Au5Pd4 (space group I4/mmm, no. 139) / PBEsol+DMFT / electronic heat capacity coefficient γ: 6.066 mJ/(mol K²)
BaCo4P4Y (space group P4/mmm, no. 123) / PBEsol+DMFT / electronic heat capacity coefficient γ: 25.95 mJ/(mol K²)
BiPd2Y (space group P4/mmm, no. 123), P4/mmm ordering, 67% unlike pairs / PBEsol+DMFT / electronic heat capacity coefficient γ: 4.788 mJ/(mol K²)
S3Se5Ti3V (space group P3m1, no. 156), uniaxial strain ∥ [1-100]: -1.5% / PBEsol+DMFT / electronic heat capacity coefficient γ: 17.89 mJ/(mol K²)